Crystal	Space group	Method	Result
MnFeNi intermetallic	P3m1	PET-OMat-S (machine-learned potential)	cell volume (3 atoms) 31.98 Å³
bismuth indium molybdenum oxide BiIn2MoO8	Cmmm	DFT-r2SCAN	unit cell volume 310.3 Å³; number of atoms in the cell 24
GaIn intermetallic	R-3m	DFT-PBE	unit cell volume (hexagonal axes, 6 atoms) 140.7 Å³; volume per atom 23.44 Å³
Ti2S2SeTe	P3m1	r²SCAN+rVV10+SOC	volume of the unit cell 130.8 Å³; number of formula units Z 1